Sr2Cu5Ge3 (Ibam) / r2SCAN / energy above hull (E_hull): 89 meV atom⁻¹ / cohesive energy (E_coh): 3.75 eV/atom / Fermi-level density of states: 0.36 per eV per atom / unrenormalized Sommerfeld coefficient γ0: 8.6 mJ/(mol K²) / mass density: 6.52 g/cm3
Ni3Sb2Se2 (C2/m) / r2SCAN / energy above hull (E_hull): 53 meV atom⁻¹ / cohesive energy (E_coh): 3.70 eV/atom / Fermi-level density of states: 0.32 per eV per atom / unrenormalized Sommerfeld coefficient γ0: 5.32 mJ/(mol K²) / mass density: 7.47 g/cm3 / E_form (SOC): -0.252 eV/atom
AuTm2 (Pnma) / r2SCAN (remark: 4f levels left out) / energy above hull (E_hull): 0.0 meV atom⁻¹ / Fermi-level density of states: 0.71 per eV per atom / unrenormalized Sommerfeld coefficient γ0: 5.04 mJ/(mol K²) / mass density: 11.98 g/cm3 / E_form (SOC): -0.775 eV/atom
Ga2MgNi3 (P6/mmm) / r2SCAN / energy above hull (E_hull): 47 meV atom⁻¹ / cohesive energy (E_coh): 3.88 eV/atom / Fermi-level density of states: 0.30 per eV per atom / unrenormalized Sommerfeld coefficient γ0: 4.26 mJ/(mol K²) / mass density: 6.57 g/cm3
Ba2InZn (Fm-3m) / r2SCAN / energy above hull (E_hull): 55 meV atom⁻¹ / cohesive energy (E_coh): 2.33 eV/atom / Fermi-level density of states: 0.81 per eV per atom / unrenormalized Sommerfeld coefficient γ0: 7.68 mJ/(mol K²) / mass density: 5.15 g/cm3
C2SSc4Zn (P-6m2) / r2SCAN / energy above hull (E_hull): 82 meV atom⁻¹ / cohesive energy (E_coh): 5.46 eV/atom / Fermi-level density of states: 0.18 per eV per atom / unrenormalized Sommerfeld coefficient γ0: 3.44 mJ/(mol K²) / mass density: 3.85 g/cm3
ScZnZr4 (P4/mmm) / r2SCAN / energy above hull (E_hull): 72 meV atom⁻¹ / cohesive energy (E_coh): 4.77 eV/atom / Fermi-level density of states: 1.04 per eV per atom / unrenormalized Sommerfeld coefficient γ0: 14.64 mJ/(mol K²) / mass density: 5.96 g/cm3
HgSnS (P21/m) / r2SCAN+rVV10 / energy above hull (E_hull): 92 meV atom⁻¹ / cohesive energy (E_coh): 2.68 eV/atom / Fermi-level density of states: 0.04 per eV per atom / unrenormalized Sommerfeld coefficient γ0: 0.27 mJ/(mol K²) / mass density: 7.11 g/cm3 / E_form (SOC): -0.235 eV/atom
GeIrLa2 (P21/m) / r2SCAN / energy above hull (E_hull): 61 meV atom⁻¹ / cohesive energy (E_coh): 5.57 eV/atom / Fermi-level density of states: 0.80 per eV per atom / unrenormalized Sommerfeld coefficient γ0: 7.48 mJ/(mol K²) / mass density: 8.69 g/cm3 / E_form (SOC): -0.842 eV/atom
Ag5Au6Zn (Cmmm) / r2SCAN / energy above hull (E_hull): 12 meV atom⁻¹ / cohesive energy (E_coh): 3.12 eV/atom / Fermi-level density of states: 0.28 per eV per atom / unrenormalized Sommerfeld coefficient γ0: 7.8 mJ/(mol K²) / mass density: 14.46 g/cm3 / E_form (SOC): -0.094 eV/atom
FeHfSb (P-62m) / r2SCAN / energy above hull (E_hull): 153 meV atom⁻¹ / cohesive energy (E_coh): 4.79 eV/atom / Fermi-level density of states: 0.42 per eV per atom / unrenormalized Sommerfeld coefficient γ0: 3.00 mJ/(mol K²) / mass density: 10.85 g/cm3 / E_form (SOC): -0.262 eV/atom
Pt7Rh4Zr (P-1) / r2SCAN / energy above hull (E_hull): 66 meV atom⁻¹ / cohesive energy (E_coh): 5.94 eV/atom / Fermi-level density of states: 1.23 per eV per atom / unrenormalized Sommerfeld coefficient γ0: 34.8 mJ/(mol K²) / mass density: 17.06 g/cm3 / E_form (SOC): -0.329 eV/atom
Ga3Ge2PtSr3 (P-62m) / r2SCAN / energy above hull (E_hull): 127 meV atom⁻¹ / cohesive energy (E_coh): 3.67 eV/atom / Fermi-level density of states: 0.36 per eV per atom / unrenormalized Sommerfeld coefficient γ0: 7.56 mJ/(mol K²) / mass density: 6.57 g/cm3 / E_form (SOC): -0.631 eV/atom
Au4Sc5Zn (P4/mmm) / r2SCAN / energy above hull (E_hull): 6 meV atom⁻¹ / cohesive energy (E_coh): 4.30 eV/atom / Fermi-level density of states: 0.60 per eV per atom / unrenormalized Sommerfeld coefficient γ0: 14.1 mJ/(mol K²) / mass density: 9.33 g/cm3 / E_form (SOC): -0.797 eV/atom
Ag3Ba4Ir (Pm) / r2SCAN / energy above hull (E_hull): 58 meV atom⁻¹ / cohesive energy (E_coh): 3.21 eV/atom / Fermi-level density of states: 0.62 per eV per atom / unrenormalized Sommerfeld coefficient γ0: 11.60 mJ/(mol K²) / mass density: 6.60 g/cm3 / E_form (SOC): -0.211 eV/atom
BaCu2Zn3 (P6/mmm) / r2SCAN / energy above hull (E_hull): 86 meV atom⁻¹ / cohesive energy (E_coh): 2.48 eV/atom / Fermi-level density of states: 0.50 per eV per atom / unrenormalized Sommerfeld coefficient γ0: 7.08 mJ/(mol K²) / mass density: 6.89 g/cm3
Sr2Au3In4Ga (P-4m2) / r2SCAN / energy above hull (E_hull): 29 meV atom⁻¹ / cohesive energy (E_coh): 3.21 eV/atom / Fermi-level density of states: 0.42 per eV per atom / unrenormalized Sommerfeld coefficient γ0: 9.8 mJ/(mol K²) / mass density: 8.64 g/cm3 / E_form (SOC): -0.590 eV/atom
CuMg3PtRhY3 (P-6) / r2SCAN / energy above hull (E_hull): 1 meV atom⁻¹ / cohesive energy (E_coh): 4.24 eV/atom / Fermi-level density of states: 0.76 per eV per atom / unrenormalized Sommerfeld coefficient γ0: 16.11 mJ/(mol K²) / mass density: 6.18 g/cm3 / E_form (SOC): -0.622 eV/atom
AlNi5Zn4 (P4/mmm) / r2SCAN / energy above hull (E_hull): 3 meV atom⁻¹ / cohesive energy (E_coh): 3.61 eV/atom / Fermi-level density of states: 0.37 per eV per atom / unrenormalized Sommerfeld coefficient γ0: 8.8 mJ/(mol K²) / mass density: 8.32 g/cm3
Bi2FeHf4 (I4/mcm) / r2SCAN / energy above hull (E_hull): 0.0 meV atom⁻¹ / cohesive energy (E_coh): 5.23 eV/atom / Fermi-level density of states: 0.58 per eV per atom / unrenormalized Sommerfeld coefficient γ0: 9.66 mJ/(mol K²) / mass density: 12.48 g/cm3 / E_form (SOC): -0.261 eV/atom
La2IrPd3As4 (P-4m2) / r2SCAN / energy above hull (E_hull): 105 meV atom⁻¹ / cohesive energy (E_coh): 4.81 eV/atom / Fermi-level density of states: 0.34 per eV per atom / unrenormalized Sommerfeld coefficient γ0: 8.1 mJ/(mol K²) / mass density: 9.29 g/cm3 / E_form (SOC): -0.927 eV/atom
MoNb5Sn2 (P-4m2) / r2SCAN / energy above hull (E_hull): 0.0 meV atom⁻¹ / cohesive energy (E_coh): 5.75 eV/atom / Fermi-level density of states: 1.09 per eV per atom / unrenormalized Sommerfeld coefficient γ0: 20.48 mJ/(mol K²) / mass density: 9.08 g/cm3 / E_form (SOC): -0.212 eV/atom
NiPdTa (Cmcm) / r2SCAN / energy above hull (E_hull): 34 meV atom⁻¹ / cohesive energy (E_coh): 5.93 eV/atom / Fermi-level density of states: 0.61 per eV per atom / unrenormalized Sommerfeld coefficient γ0: 4.29 mJ/(mol K²) / mass density: 13.56 g/cm3 / E_form (SOC): -0.356 eV/atom
Au5Mg4Zn (P4/mmm) / r2SCAN / energy above hull (E_hull): 2 meV atom⁻¹ / cohesive energy (E_coh): 3.08 eV/atom / Fermi-level density of states: 0.26 per eV per atom / unrenormalized Sommerfeld coefficient γ0: 6.1 mJ/(mol K²) / mass density: 11.14 g/cm3 / E_form (SOC): -0.542 eV/atom